DFT results

formula & space group & method & remark & result \\
\hline
CuAu-type InGaP$_2$ & - & PBE & - & cell volume 94.79 Å³; number of formula units Z 1; volume per atom 23.70 Å³ \\
Fr$_2$Pb$_2$O$_3$ & I2$_1$3 & r²SCAN+rVV10 & - & unit-cell volume 763.8 Å³; number of formula units Z 4; volume per atom 27.28 Å³ \\
GeSiO4 & P63 & rigid-ion Morse (force field) & doubtful & volume of the unit cell (12 atoms) 226.3 Å³ \\
HoAu$_4$ & I4/m & vdW-DF3-opt2 & - & conventional cell volume (Z = 2) 188.1 Å³ \\
C$_4$H$_9$NO$_4$Te & Pc & HSE06+D3 & - & unit cell volume (Z = 2) 396.8 Å³ \\
Ga2AlPAs2 & Cm & r2SCAN & - & cell volume V 263.3 Å³; number of formula units Z 2; volume per atom 21.94 Å³ \\
TiP-type HfAs & - & PBEsol & - & unit-cell volume (8 atoms) 154.7 Å³; volume per atom 19.34 Å³ \\
cubic ZnS & - & OFR2 & - & unit cell volume 153.8 Å³; number of atoms in the cell 8 \\
Ag$_3$Tl$_2$BiO$_6$ & C2/m & HSE06 & - & unit-cell volume 405.9 Å³; number of atoms in the cell 24 \\
SrCaAg$_2$Ga$_2$ & P$\bar{3}$m1 & r²SCAN+SOC & - & unit cell volume (6 atoms) 143.4 Å³ \\
Ba$_2$TiTaO$_6$ & P4/mmm & PBEsol & - & conventional cell volume (10 atoms) 131.9 Å³; volume per atom 13.19 Å³ \\
LaAuS$_3$ & P2$_1$/m & PBEsol & - & unit-cell volume 242.6 Å³; number of formula units Z 2 \\
VFe$_2$ & P$\bar{3}$m1 & PBEsol & - & unit cell volume 33.09 Å³; number of atoms in the cell 3 \\
CaFe$_2$C$_2$ & I4/mmm & PBEsol & - & unit cell volume (Z = 2) 116.0 Å³ \\
CdZn3O4 & Cm & SevenNet-0+D3(BJ) (machine-learned potential) & - & unit-cell volume 211.1 Å³; number of formula units Z 2 \\
HfTi$_2$V$_2$N$_5$ & R$\bar{3}$m & GFN1-xTB (tight binding) & doubtful: it relaxed to a cell whose proportions differ from the given one's by over 8% & unit cell volume (hexagonal axes) 258.4 Å³; number of formula units Z 3 \\